DFT results

At the PBEsol level, SrBeSbH [#156] shows a volume of 18.4 Å³/atom.

According to r2SCAN, YMg4Pd5 [#123] has a volume of 16.9 Å³/atom.